ordered Cd0.5Hg0.5S0.25Se0.75 (P3m1) was studied in vdW-DF3-opt1, where its volume of the conventional unit cell equals 224.7 Å³ and its number of atoms in the cell equals 8.
Within r²SCAN+U, NiO5Sr3 (Pnma) is found to have a unit cell volume (Z = 4) of 516.2 Å³ and a volume per atom of 14.34 Å³.
Ba2O6SnTi (P4/mmm) was studied in rigid-ion Morse (force field), where its unit-cell volume (Z = 1) equals 134.4 Å³.
rock-salt YP (Fm-3m) was studied in r2SCAN, where its cell volume equals 183.5 Å³ and its number of formula units Z equals 4.
ordered AuBSTe0.5Se0.5 (C2) was studied in SCAN+rVV10, where its unit-cell volume (16 atoms) equals 295.8 Å³.
Heusler Pd2ZrAl (Fm-3m) was studied in rev-vdW-DF2, where its unit-cell volume equals 265.4 Å³ and its number of atoms in the cell equals 16.
Within r2SCAN, beryllium peroxide (Pa-3) is found to have a unit cell volume (12 atoms) of 78.17 Å³.
Within LDA, In (Fm-3m) is found to have a unit cell volume of 97.97 Å³ and a number of atoms in the cell of 4.
ordered CuIn0.5Ga0.5Se2 (I-4) was studied in LDA, where its unit cell volume equals 371.9 Å³, its number of atoms in the cell equals 16 and its volume per atom equals 23.24 Å³.
Within CHGNet 0.3.0 (machine-learned potential), rhombohedral aluminium carbide (R-3m) is found to have a cell volume V (hexagonal axes, 21 atoms) of 244.8 Å³.
Within r2SCAN, Hf3Pd4Si4 (Immm) is found to have a conventional cell volume of 348.9 Å³ and a number of formula units Z of 2.
Within HSE06, Na2Pd3Se4 (Fmmm) is found to have a volume of the conventional unit cell (36 atoms) of 838.2 Å³.
Cd2SeTe (P3m1) was studied in PET-OMat-S (machine-learned potential), where its unit-cell volume equals 132.3 Å³ and its number of formula units Z equals 1.
Sc3Ru2Si (P4/mmm) was studied in HSE06, where its volume of the conventional unit cell (Z = 1) equals 99.50 Å³.
Within BEEF-vdW, N5VZr4 (R-3m) is found to have a volume of the unit cell (hexagonal axes, Z = 3) of 345.8 Å³.
CaK2S4Sn2 (C2/m) was studied in SevenNet-l3i5 (machine-learned potential), where its unit-cell volume (18 atoms) equals 579.6 Å³.
Within PBEsol, AsAuClIn (R3m) is found to have a conventional cell volume (hexagonal axes, 12 atoms) of 334.9 Å³.
vanadium(II) oxide (P-1) was studied in SCAN, where its unit cell volume equals 88.64 Å³ and its number of atoms in the cell equals 8.
Within r2SCAN, SnTe4Zn2 (Fmm2) is found to have a unit cell volume of 908.0 Å³ and a number of formula units Z of 4.
MoN2Ti (Imm2) was studied in PBEsol, where its conventional cell volume equals 76.65 Å³, its number of formula units Z equals 2 and its volume per atom equals 9.581 Å³.
Within PET-OMAD-S (machine-learned potential), As3B5GaP3 (P3m1) is found to have a conventional cell volume (Z = 1) of 164.6 Å³.
Within PBEsol, I3In6N (Fm-3m) is found to have a volume of the unit cell (40 atoms) of 1366 Å³.
B4ScW2 (Immm) was studied in r2SCAN, where its volume of the conventional unit cell equals 139.7 Å³, its number of atoms in the cell equals 14 and its volume per atom equals 9.980 Å³.
Fe9Nb2Ta (P63mc) was studied in PBE, where its unit-cell volume (24 atoms) equals 307.4 Å³ and its volume per atom equals 12.81 Å³.